Calculated properties

Compound & Symmetry & Theory & Result \\
\hline
PICl6 & P1 & r2SCAN+D4 & unit cell volume (Z = 2) 516.0 Å³ \\
Rb2PtH4 & P42/mnm & DFT (r2SCAN) & volume of the unit cell (14 atoms) 289.8 Å³ \\
Sr2ZrTiO6 & Amm2 & MACE-MPA-0 (machine-learned potential) & unit cell volume 276.3 Å³; number of atoms in the cell 20; volume per atom 13.82 Å³ \\
Hf2Zr2CN3 & P4mm & PET-OMat-S (machine-learned potential) & cell volume V 97.14 Å³; number of atoms in the cell 8 \\
Ti4CN2 & I4/mmm & PET-OMat-S (machine-learned potential) & volume of the conventional unit cell (14 atoms) 155.7 Å³; volume per atom 11.12 Å³ \\
PtSi & P63mc & r2SCAN+rVV10 & unit cell volume (Z = 2) 76.41 Å³; volume per atom 19.10 Å³ \\
LaCe2Fe3Ge9 & Fmm2 & PET-OMat-S (machine-learned potential) & unit cell volume (Z = 4) 1115 Å³; volume per atom 18.59 Å³ \\
aluminum nitride & - & LAK & volume of the conventional unit cell 41.86 Å³; number of atoms in the cell 4; volume per atom 10.47 Å³ \\
Cs2GeCl4 & P21212 & r2SCAN+rVV10 & unit cell volume 505.8 Å³; number of formula units Z 2; volume per atom 36.13 Å³ \\
Tl2AgSb & Amm2 & DFT (r2SCAN) & cell volume (8 atoms) 233.6 Å³; volume per atom 29.21 Å³ \\
celestite (strontium sulfate) & - & DFT (r2SCAN) & conventional cell volume (Z = 4) 308.2 Å³; volume per atom 12.84 Å³ \\
ZnCd3SSe2Te & Cm & hybrid DFT (HSE06) & unit cell volume 446.6 Å³; number of formula units Z 2 \\
Ca4CdO5 & Immm & MACE-MPA-0 (machine-learned potential) & unit cell volume (20 atoms) 279.5 Å³; volume per atom 13.98 Å³ \\
Al6N2P3As & P3m1 & PET-MAD-S 1.6 (machine-learned potential) & unit-cell volume 206.3 Å³; number of formula units Z 1; volume per atom 17.19 Å³ \\
ThCo2Si2 & I4/mmm & DFT (r2SCAN) & volume of the conventional unit cell (10 atoms) 156.5 Å³ \\
La2IrO6 & P21/c & DFT (r2SCAN) & unit-cell volume (18 atoms) 264.1 Å³ \\